DFT results

Formula	Symmetry	Case	Functional	Volume [Å³ per atom]
Ta3BGa	P4/mbm	statistically disordered mixed crystal	r²SCAN	14.5
V5Mo4Al	P4/mmm	-	r²SCAN	14.4
Ti6RuSn2	P-62m	-	r²SCAN	17.9
Ti2CSi MAX phase	-	-	HSE06	12.7